At the PBEsol level, Bi1 Ge2 Sb1 Te5 in Cm, No. 8 shows a unit cell volume of 548.5 Å³ and a number of formula units Z of 2.
According to PBE, Cd1 Mg4 S4 Te1 in R3m, No. 160 has a volume of the unit cell (hexagonal axes) of 763.8 Å³ and a number of formula units Z of 3.
At the SevenNet-l3i5 (machine-learned potential) level, Ba1 Pd1 Sn1 in P2_13, No. 198 shows a cell volume V (Z = 4) of 375.8 Å³ and a volume per atom of 31.32 Å³.
According to PBEsol, Mo1 Si4 W1 in Cmmm, No. 65 has a volume of the conventional unit cell of 159.8 Å³ and a number of formula units Z of 2.
At the r2SCAN+rVV10 level, Ag1 Cs2 P1 S4 in Fddd, No. 70 shows a unit-cell volume of 1992 Å³ and a number of formula units Z of 8.
At the r2SCAN level, SiGe in I-4m2 shows a cell volume (4 atoms) of 67.62 Å³.
At the r2SCAN level, Au3 O6 Y1 in P-1, No. 2 shows a conventional cell volume (40 atoms) of 546.8 Å³.
At the r2SCAN+rVV10 level, CuNiFeKrS4 in P1 shows a volume of the conventional unit cell (Z = 6) of 948.0 Å³.
At the HSE06 level, Cu2 Pt3 in R-3m, No. 166 shows a conventional cell volume (hexagonal axes, 15 atoms) of 210.4 Å³ and a volume per atom of 14.03 Å³.
At the MACE-MPA-0 (machine-learned potential) level, N3 Ta2 V1 in P-62m, No. 189 shows a unit-cell volume of 64.49 Å³, a number of formula units Z of 1 and a volume per atom of 10.75 Å³.
At the r2SCAN+rVV10 level, Bi2 S1 Se1 in P3m1, No. 156 shows a volume of the unit cell of 345.7 Å³, a number of formula units Z of 3 and a volume per atom of 28.81 Å³.
At the r2SCAN level, Ag3 Cd2 Pd3 in Fmmm, No. 69 shows a unit cell volume of 538.3 Å³, a number of formula units Z of 4 and a volume per atom of 16.82 Å³.
At the r2SCAN level, Ni7 Pt5 in C2/m, No. 12 shows a volume of the unit cell (Z = 2) of 307.8 Å³.
According to r2SCAN+U, Cs1 F4 Mn1 in P3, No. 143 has a cell volume V of 385.2 Å³ and a number of atoms in the cell of 18.
According to r2SCAN, Cu2 La1 Mg1 in P6_3/mmc, No. 194 has a cell volume V of 166.9 Å³ and a number of atoms in the cell of 8.
At the PET-MAD-S 1.6 (machine-learned potential) level, Be3 Mg1 Po4 in P-43m, No. 215 shows a conventional cell volume (Z = 1) of 222.9 Å³.